* Pt6Al8Si (space group R-3): hybrid DFT (HSE06) volume of the conventional unit cell (hexagonal axes, 45 atoms) 709.3 Å³, volume per atom 15.76 Å³
* Ba1 Fe1 La1 O6 Pb1 (space group P1): r2SCAN+U volume of the conventional unit cell 139.3 Å³, number of formula units Z 1